Computed values

1. Co2Ni3 [I4/mmm]: GGA-PBEsol cell volume V (10 atoms) 103.6 Å³
2. tetragonal Ca2Sn2AsP [P4mm]: PET-OMAD-S (machine-learned potential) cell volume V 154.0 Å³, number of formula units Z 1
3. Ga6N5P [P3m1]: r²SCAN unit cell volume (Z = 1) 152.2 Å³
4. cubic CsI [Fm-3m]: GGA-PBEsol cell volume (8 atoms) 447.0 Å³
5. tetragonal Pu2Ni2Sn [P4/mbm]: r²SCAN volume of the unit cell 198.3 Å³, number of formula units Z 2
6. rocksalt NdBi: r2SCAN+rVV10 conventional cell volume 270.9 Å³, number of formula units Z 4
7. tetragonal MgHgZn2S4 [I-42m]: r²SCAN unit cell volume 348.5 Å³, number of formula units Z 2, volume per atom 21.78 Å³
8. hexagonal CaY2Al3Si3 [P-62m]: r²SCAN cell volume (Z = 1) 186.0 Å³, volume per atom 20.67 Å³
9. hexagonal LaPtPb [P-62m]: r²SCAN conventional cell volume (Z = 3) 224.7 Å³
10. hexagonal LaFBr2 [P6_3/mmc]: PET-MAD-S 1.6+D3(BJ) (machine-learned potential) unit cell volume 213.0 Å³, number of formula units Z 2
11. orthorhombic ordered In0.25Ga0.75As0.5Sb0.5 [Amm2]: r²SCAN volume of the conventional unit cell 436.1 Å³, number of atoms in the cell 16
12. Fe2P-type BaCl2: PBE+D3(BJ) unit cell volume (Z = 3) 258.9 Å³
13. rhombohedral PbHfO3 [R-3]: GGA-PBEsol conventional cell volume (hexagonal axes, 30 atoms) 494.1 Å³, volume per atom 16.47 Å³
14. rhombohedral LiNbTeS [R3m]: r²SCAN unit cell volume (hexagonal axes) 231.1 Å³, number of formula units Z 3
15. hexagonal Ti [P6/mmm]: GGA-PBEsol volume of the conventional unit cell (3 atoms) 49.34 Å³
16. Zr2Ir2BiSb [Pm]: r²SCAN volume of the unit cell (24 atoms) 521.0 Å³
17. WMoS2Se2 [P3m1]: rev-vdW-DF2 cell volume V 115.4 Å³, number of formula units Z 1
18. hexagonal LiTaTe2 [P6_3/mmc]: GGA-PBEsol unit cell volume 175.8 Å³, number of formula units Z 2
19. Ir7Zn [Fm-3m]: HSE unit cell volume (32 atoms) 446.4 Å³
20. monoclinic Na3Li2SbO5 [Cm]: r²SCAN unit cell volume 263.3 Å³, number of formula units Z 2
21. hexagonal HfRuSi [P-6m2]: r2SCAN+SOC unit-cell volume (3 atoms) 47.74 Å³
22. SrNiF6 [R-3m]: r²SCAN volume of the unit cell (hexagonal axes, Z = 3) 289.7 Å³
23. monoclinic TiV5C4 [C2/m]: r²SCAN cell volume 210.0 Å³, number of formula units Z 2, volume per atom 10.50 Å³
24. orthorhombic MoPtNi2 [Pmm2]: SevenNet-0 (machine-learned potential) volume of the unit cell 52.45 Å³, number of atoms in the cell 4
25. orthorhombic MoMn [Cmmm]: MACE-MPA-0 (machine-learned potential) unit cell volume 54.99 Å³, number of formula units Z 2, volume per atom 13.75 Å³
26. TiMoN [F222]: PET-OMat-S (machine-learned potential) unit cell volume (24 atoms) 296.6 Å³
27. trigonal Ge5Si3 [P3m1]: GGA-PBEsol volume of the conventional unit cell 345.8 Å³, number of formula units Z 2
28. MgCd2ZnS4 [Cm]: PET-OMat-S (machine-learned potential) conventional cell volume (16 atoms) 381.5 Å³, volume per atom 23.84 Å³
29. Pd2Bi [P-62m]: GGA-PBEsol conventional cell volume 164.3 Å³, number of formula units Z 3
30. hexagonal NiRu7 [P-6m2]: GGA-PBEsol conventional cell volume 104.1 Å³, number of atoms in the cell 8
31. orthorhombic Sc2Ni2Ge [Immm]: r²SCAN conventional cell volume 156.5 Å³, number of formula units Z 2
32. tetragonal Hf2Ti2IrCu [P4/mmm]: PET-OMat-S (machine-learned potential) unit cell volume 102.7 Å³, number of atoms in the cell 6